Calculated properties

Au3 Bi8 Ni1 (R-3, No. 148) was studied in r2SCAN+rVV10, where its mean Bader charge (Ni) equals -0.28 e, its mean Bader charge (Au) equals -0.69 e and its mean Bader charge (Bi) equals 0.29 e. Within DFT (r2SCAN), Au1 Pt1 Zn6 (C2/m, No. 12) is found to have a mean Bader charge (Pt) of -0.97 e, a mean Bader charge (Au) of -0.72 e and a mean Bader charge (Zn) of 0.28 e. Co1 O5 Ra1 Sr2 (I4/mcm, No. 140) was studied in r2SCAN+U, where its mean Bader charge (Ra) equals 1.60 e, its mean Bader charge (Sr) equals 1.59 e, its mean Bader charge (Co) equals 1.64 e and its mean Bader charge (O) equals -1.28 e. Within DFT (r2SCAN), Au9 Ca3 In2 (Immm, No. 71) is found to have a mean Bader charge (Ca) of 1.48 e, a mean Bader charge (Au) of -0.65 e and a mean Bader charge (In) of 0.69 e. Within DFT (r2SCAN), Fe4 Ta3 Ti1 (P4/mmm, No. 123) is found to have a mean Bader charge (Ti) of 1.27 e, a mean Bader charge (Ta) of 0.83 e and a mean Bader charge (Fe) of -0.94 e. Within DFT (r2SCAN), Ti6CuZn (P4/mmm) is found to have a mean Bader charge (Ti) of 0.58 e, a mean Bader charge (Cu) of -1.82 e and a mean Bader charge (Zn) of -1.63 e. Ni2 Sb1 Sc5 (I4/mcm, No. 140) was studied in DFT (r2SCAN), where its mean Bader charge (Sc) equals 1.30 e, its mean Bader charge (Ni) equals -2.14 e and its mean Bader charge (Sb) equals -2.22 e. Within r2SCAN+rVV10, C4H5N3S (P-1, No. 2) is found to have a mean Bader charge (C) of 0.79 e, a mean Bader charge (H) of 0.16 e, a mean Bader charge (N) of -1.37 e and a mean Bader charge (S) of 0.13 e. Cu1 Mn3 S8 Sn2 (R3m, No. 160) was studied in DFT (r2SCAN), where its mean Bader charge (Cu) equals 0.62 e, its mean Bader charge (Mn) equals 1.30 e, its mean Bader charge (Sn) equals 1.60 e and its mean Bader charge (S) equals -0.97 e. Within r2SCAN+rVV10, Ge2 La6 S3 Se1 (C2/m, No. 12) is found to have a mean Bader charge (La) of 1.60 e, a mean Bader charge (Ge) of -1.86 e, a mean Bader charge (Se) of -1.43 e and a mean Bader charge (S) of -1.48 e. Within DFT (r2SCAN), Cu8 Mg1 (I4/mmm, No. 139) is found to have a mean Bader charge (Mg) of 1.58 e and a mean Bader charge (Cu) of -0.20 e. Within r2SCAN+rVV10, 6R-plumbous iodide is found to have a mean Bader charge (Pb) of 1.00 e and a mean Bader charge (I) of -0.50 e. C10H12AgN7O3 (P-1, No. 2) was studied in r2SCAN+rVV10, where its mean Bader charge (Ag) equals 0.63 e, its mean Bader charge (C) equals 0.62 e, its mean Bader charge (O) equals -0.58 e, its mean Bader charge (N) equals -0.98 e and its mean Bader charge (H) equals 0.15 e. Within DFT (r2SCAN), Fe2Ni (P-3m1) is found to have a mean Bader charge (Fe) of 0.16 e and a mean Bader charge (Ni) of -0.32 e.